crystal & symmetry & method & result \\
\hline
rhombohedral sodium niobate & R3c & GGA-PBE & unit cell volume (hexagonal axes) 375.4 Å³; number of formula units Z 6 \\
Zr₂Cd₃ & I4/mmm & r2SCAN meta-GGA & unit cell volume (10 atoms) 213.8 Å³ \\
Ni₉N & I4/mmm & r2SCAN meta-GGA & unit cell volume (Z = 2) 205.2 Å³; volume per atom 10.26 Å³ \\
BP & R-3m & GGA-PBEsol & unit cell volume (hexagonal axes) 141.9 Å³; number of atoms in the cell 12; volume per atom 11.83 Å³ \\
α-lithium aluminate & - & rigid-ion Morse (force field) & unit cell volume (hexagonal axes, 12 atoms) 95.34 Å³ \\
MgInIBrCl & Pmmm & r2SCAN meta-GGA & unit cell volume 152.8 Å³; number of atoms in the cell 5; volume per atom 30.56 Å³ \\
Li₃PuO₄ & I4/mmm & r2SCAN meta-GGA & unit cell volume 162.1 Å³; number of formula units Z 2; volume per atom 10.13 Å³ \\
Au3In & Pmmn & r2SCAN meta-GGA & unit cell volume (8 atoms) 147.2 Å³ \\
Ti3SnC & Cmcm & r2SCAN meta-GGA & unit cell volume (20 atoms) 308.4 Å³; volume per atom 15.42 Å³ \\
fergusonite LuNbO4 & C2/c & r2SCANh & unit cell volume (Z = 4) 283.2 Å³ \\
FrCsAgTlCl6 & F-43m & r2SCAN meta-GGA & unit cell volume (Z = 4) 1202 Å³ \\
scheelite-type UGeO₄ & - & r2SCAN+U & unit cell volume (Z = 4) 293.8 Å³ \\
Li₃VS₄ & P4̄3m & BLYP & unit cell volume 223.7 Å³; number of formula units Z 1; volume per atom 27.96 Å³ \\
HfW & Cmmm & DFT-LDA & unit cell volume 69.17 Å³; number of atoms in the cell 4 \\
NaCa₃Gd₄Ti₃Ta₄NbO₂₈ & P1 & r2SCAN meta-GGA & unit cell volume (Z = 1) 550.4 Å³ \\
HfNb₂N & P4/nmm & OFR2 & unit cell volume 118.4 Å³; number of formula units Z 2 \\